Formula	Symmetry	Method	Remark	Magnetic moment [μB per formula unit]
La3CeCo2Ni2N2	Fmmm	DFT (r2SCAN)	another spin order may be lower	2.87
Mo3N4Te7I4	P1	r2SCAN+rVV10	-	0.00